Calculated properties

When vacancy-ordered double perovskite Cs2TeCl6 is calculated with r2SCAN, the volume of the unit cell (36 atoms) is 1172 Å³ and the volume per atom is 32.56 Å³. We ran MACE-MPA-0+D3(BJ) (machine-learned potential) on Zr2BiCsO6 [P4/mmm] and found that its volume of the unit cell is 148.1 Å³ and its number of atoms in the cell is 10. When Pt2Mo2TiTa3 [I4mm] is calculated with MACE-MPA-0 (machine-learned potential), the volume of the unit cell (16 atoms) is 265.3 Å³. When Ba [Im-3m] is calculated with BEEF-vdW, the volume of the unit cell (2 atoms) is 124.9 Å³ and the volume per atom is 62.43 Å³. We ran PBEsol on TiV3Mo8 [P-4m2] and found that its volume of the unit cell is 190.3 Å³ and its number of formula units Z is 1. We ran HSE06 on Ga2SrB2O7 [Cmcm] and found that its volume of the unit cell is 564.5 Å³ and its number of atoms in the cell is 48. When ZnMgK2F6 [Fm-3m] is calculated with r2SCAN+U, the volume of the unit cell (40 atoms) is 517.2 Å³. We ran HSE06 on SnGeTeS3 [P1] and found that its volume of the unit cell is 181.4 Å³, its number of atoms in the cell is 6 and its volume per atom is 30.24 Å³. We ran r2SCAN+U on Ca3CoNb2O9 [P21/c] and found that its volume of the unit cell is 717.6 Å³, its number of atoms in the cell is 60 and its volume per atom is 11.96 Å³. When CuPdZr4Ge4P2S2 [P-4m2] is calculated with r2SCAN, the volume of the unit cell (14 atoms) is 238.3 Å³. When NbAg2LiSe4 [P-42m] is calculated with LDA, the volume of the unit cell (8 atoms) is 214.4 Å³ and the volume per atom is 26.81 Å³. When Au3KNI [P3m1] is calculated with PBEsol, the volume of the unit cell is 161.1 Å³ and the number of formula units Z is 1. When SrHOF [P63mc] is calculated with LDA (remark: doubtful: it relaxed to a cell whose proportions differ from the given one's by over 8%), the volume of the unit cell is 97.28 Å³ and the number of formula units Z is 2. We ran r2SCAN+rVV10 on Zr4GeSi [I422] and found that its volume of the unit cell is 234.8 Å³ and its number of formula units Z is 2. We ran HSE06+D3 on 1T-PtS2 [P-3m1] and found that its volume of the unit cell is 55.82 Å³ and its number of formula units Z is 1. When TmZn [Pm-3m] is calculated with r2SCAN+D4, the volume of the unit cell is 42.12 Å³ and the number of atoms in the cell is 2. When Fe4Co2SiGe [P-4m2] is calculated with PET-OMat-S (machine-learned potential), the volume of the unit cell is 90.93 Å³, the number of formula units Z is 1 and the volume per atom is 11.37 Å³. We ran SevenNet-l3i5+D3(BJ) (machine-learned potential) on CSi3O8 [C2] and found that its volume of the unit cell (24 atoms) is 280.1 Å³ and its volume per atom is 11.67 Å³. We ran HSE06 on PtS [P42/m] and found that its volume of the unit cell (Z = 8) is 272.9 Å³ and its volume per atom is 17.05 Å³. We ran MACE-MPA-0+D3(BJ) (machine-learned potential) on AlB2N3 [Cmc21] and found that its volume of the unit cell (24 atoms) is 169.3 Å³. When AuLiPd2Sc2 [Amm2] is calculated with HSE06, the volume of the unit cell is 208.1 Å³, the number of formula units Z is 2 and the volume per atom is 17.34 Å³. We ran PET-OMat-S (machine-learned potential) on NbB4 [Immm] and found that its volume of the unit cell is 92.21 Å³ and its number of formula units Z is 2. We ran PBE on AgW2 [Fmmm] and found that its volume of the unit cell (Z = 4) is 199.2 Å³ and its volume per atom is 16.60 Å³. We ran PBEsol on orthorhombic TlO4Cl [Pnma] and found that its volume of the unit cell (Z = 4) is 399.8 Å³.